When As₅Ga₃In₃P (space group #146) is calculated with MACE-MPA-0 (machine-learned potential), the unit cell volume (hexagonal axes, 36 atoms) is 947.8 Å³.
We ran PET-OMat-S (machine-learned potential) on V3Zn6AlGa2 (space group C2/m) and found that its volume of the unit cell is 340.6 Å³ and its number of formula units Z is 2.
We ran r2SCAN+rVV10 on F₅KOW (space group #107) and found that its unit cell volume is 362.2 Å³ and its number of formula units Z is 2.
When Al₃BN₄ (space group #156) is calculated with CHGNet 0.3.0 (machine-learned potential), the unit cell volume (8 atoms) is 75.75 Å³.
We ran r2SCAN+U on NiCoMnO6 (space group P312) and found that its unit cell volume (Z = 1) is 95.67 Å³.
When PuAl3 (space group Pm-3m) is calculated with DFT-PBEsol (remark: not the ground state), the cell volume V is 75.48 Å³, the number of atoms in the cell is 4 and the volume per atom is 18.87 Å³.
When C₄TaTi₄ (space group #87) is calculated with DFT (LDA), the conventional cell volume (18 atoms) is 197.7 Å³.
We ran MS0 on AgGaHg₂S₂Se₂ (space group #8) and found that its volume of the unit cell (Z = 2) is 407.5 Å³.
We ran MS0 on HfAuIn (space group F-43m) and found that its volume of the unit cell (Z = 4) is 259.5 Å³.
We ran DFT-PBE on BCo₃Ti₃ (space group #227) and found that its unit cell volume (Z = 16) is 1422 Å³ and its volume per atom is 12.70 Å³.
We ran PBE+D3 on cubic As₂Si and found that its cell volume is 217.3 Å³ and its number of atoms in the cell is 12.
When HgTb (space group #221) is calculated with DFT-r2SCAN, the unit cell volume (2 atoms) is 51.13 Å³.
We ran DFT-r2SCAN on MgNTi₃ (space group #221) and found that its volume of the unit cell (5 atoms) is 73.19 Å³ and its volume per atom is 14.64 Å³.
When B₆Os₂ThU (space group #187) is calculated with DFT-PBE, the volume of the unit cell (Z = 1) is 118.3 Å³.
When Sc2InGaSe6 (space group P-6m2) is calculated with MACE-MPA-0+D3(BJ) (machine-learned potential), the volume of the unit cell is 251.9 Å³ and the number of formula units Z is 1.
When Sn2SiC2 (space group R3m) is calculated with DFT-PBEsol, the cell volume (hexagonal axes) is 503.4 Å³, the number of formula units Z is 6 and the volume per atom is 16.78 Å³.
We ran DFT-PBE on MnPd₂Sb (space group #221) and found that its conventional cell volume (16 atoms) is 275.1 Å³.
When Li₂Se₂Sr (space group #164) is calculated with DFT-r2SCAN, the conventional cell volume (Z = 1) is 116.2 Å³ and the volume per atom is 23.24 Å³.
We ran r2SCAN+rVV10 on InTe₂Y₄ (space group #63) and found that its unit-cell volume is 850.1 Å³ and its number of formula units Z is 4.
We ran DFT-r2SCAN on Cu₅Pd₃ (space group #229) and found that its cell volume is 205.4 Å³ and its number of atoms in the cell is 16.
We ran DFT-r2SCAN on YAgGe (space group P-62m) and found that its cell volume is 185.7 Å³, its number of atoms in the cell is 9 and its volume per atom is 20.64 Å³.
We ran GFN1-xTB (tight binding) on ordered AlP₀.₈As₀.₂ (space group #44) and found that its unit cell volume is 429.1 Å³ and its number of atoms in the cell is 20.
We ran GFN1-xTB (tight binding) on Al₂GaIn₂P₅ (space group #8) and found that its volume of the conventional unit cell is 466.7 Å³ and its number of formula units Z is 2.
We ran r2SCAN+rVV10 on FeK₂S₄Tc (space group #93) and found that its cell volume V (Z = 2) is 373.9 Å³.
When ilmenite-type GeO₃Zn (space group #148) is calculated with DFT-HSE06, the conventional cell volume (hexagonal axes, Z = 6) is 296.5 Å³ and the volume per atom is 9.883 Å³.
We ran PET-MAD-S 1.6 (machine-learned potential) on O₄Zn₂Zr (space group #74) and found that its unit-cell volume (Z = 4) is 330.4 Å³.
We ran DFT-PBEsol on AlRu₄Si₃ (space group #229) and found that its volume of the unit cell is 198.6 Å³ and its number of atoms in the cell is 16.
We ran SevenNet-0 (machine-learned potential) on BiO₄Sb (space group #115) and found that its cell volume (6 atoms) is 80.09 Å³.
When B₂BaBiO₇Sb (space group #146) is calculated with MACE-MPA-0 (machine-learned potential), the unit cell volume (hexagonal axes, Z = 3) is 529.3 Å³ and the volume per atom is 14.70 Å³.
When LiPZn (space group #216) is calculated with DFT-r2SCAN, the cell volume V is 185.8 Å³ and the number of atoms in the cell is 12.
When Cr₇Ta (space group #139) is calculated with PET-OMat-S (machine-learned potential), the unit cell volume (16 atoms) is 198.7 Å³.
We ran DFT-r2SCAN on Ti3Nb13 (space group Amm2) and found that its unit cell volume (32 atoms) is 571.5 Å³.